Calculated properties

According to DFT (r2SCAN), the (10-1) CeK2O3 surface [C2/m, monoclinic] has a surface energy γ of 0.45 J/m2.